Q: What does MACE-MPA-0+D3(BJ) (machine-learned potential) give for AgNbS₃ (R3c)?
A: The volume of the conventional unit cell (hexagonal axes, 30 atoms) is 592.2 Å³.

Task: estimate the r2SCAN+SOC result for Ga3AlNP3 (Pmm2).
Answer: volume of the conventional unit cell 142.3 Å³ and number of atoms in the cell 8

Task: estimate the r2SCAN result for ZrVAs (P21/m).
Answer: volume of the conventional unit cell (Z = 6) 301.0 Å³

Task: estimate the r2SCAN result for KCN (I4mm).
Answer: volume of the conventional unit cell (Z = 2) 133.4 Å³

Q: What does rev-vdW-DF2 give for PtTeS (P3m1)?
A: The volume of the conventional unit cell (Z = 1) is 62.69 Å³ and the volume per atom is 20.90 Å³.

Task: estimate the r2SCAN+rVV10 result for CuAu-ordered InGaSb₂.
Answer: volume of the conventional unit cell 125.9 Å³, number of atoms in the cell 4 and volume per atom 31.48 Å³

Q: What does r2SCAN+SOC give for BaAgGe (P4/nmm)?
A: The volume of the conventional unit cell is 167.6 Å³ and the number of atoms in the cell is 6.

Q: What does vdW-DF2 give for InGe (F-43m)?
A: The volume of the conventional unit cell is 276.7 Å³, the number of atoms in the cell is 8 and the volume per atom is 34.58 Å³.

Q: What does SevenNet-l3i5 (machine-learned potential) give for CoNi₅Ga₂ (I4/mmm)?
A: The volume of the conventional unit cell (Z = 2) is 183.5 Å³.

Task: estimate the PBE result for Li₁₄In₅ (R3̄m).
Answer: volume of the conventional unit cell (hexagonal axes) 1051 Å³ and number of atoms in the cell 57

Task: estimate the PBEsol result for spinel Sn₃N₄.
Answer: volume of the conventional unit cell 738.1 Å³, number of atoms in the cell 56 and volume per atom 13.18 Å³

Task: estimate the PET-MAD-S 1.6 (machine-learned potential) result for Sc4Bi2AsTe (Cmmm).
Answer: volume of the conventional unit cell (Z = 2) 403.4 Å³

Q: What does PET-OMat-S (machine-learned potential) give for W₂TaSi₆ (C2/m)?
A: The volume of the conventional unit cell is 252.5 Å³ and the number of atoms in the cell is 18.

Q: What does r2SCAN give for FePb₂ (P4₂/mnm) (remark: not the ground state)?
A: The volume of the conventional unit cell (Z = 2) is 159.6 Å³.

Task: estimate the PBEsol result for wurtzite ZnS (P63mc).
Answer: volume of the conventional unit cell 77.00 Å³, number of atoms in the cell 4 and volume per atom 19.25 Å³

Q: What does r2SCAN+rVV10 give for Si₃Te₂S (P3̄m1)?
A: The volume of the conventional unit cell is 129.4 Å³ and the number of atoms in the cell is 6.

Q: What does r2SCAN give for TiMo (Pm-3m)?
A: The volume of the conventional unit cell is 31.36 Å³ and the number of atoms in the cell is 2.

Q: What does r2SCAN give for Pd₃Tl (Pm3̄m)?
A: The volume of the conventional unit cell (4 atoms) is 66.24 Å³.

Task: estimate the r2SCAN+rVV10 result for Cd₂Ge₂As₃P (C2).
Answer: volume of the conventional unit cell (16 atoms) 387.2 Å³

Task: estimate the r2SCAN+D3(BJ) result for HfZr2SnTe8 (Cm).
Answer: volume of the conventional unit cell 751.6 Å³, number of atoms in the cell 24 and volume per atom 31.32 Å³

Q: What does PBEsol give for ScNbAs₂ (P6̄m2)?
A: The volume of the conventional unit cell is 148.3 Å³ and the number of formula units Z is 2.

Q: What does SevenNet-l3i5 (machine-learned potential) give for Y₂AlN₃ (Immm)?
A: The volume of the conventional unit cell (12 atoms) is 154.9 Å³ and the volume per atom is 12.91 Å³.

Task: estimate the r2SCAN+rVV10 result for Bi₃NbO₇ (P1̄).
Answer: volume of the conventional unit cell (Z = 4) 688.6 Å³

Q: What does r2SCAN give for PbAl₂HfO₆ (R32)?
A: The volume of the conventional unit cell (hexagonal axes) is 311.9 Å³, the number of formula units Z is 3 and the volume per atom is 10.40 Å³.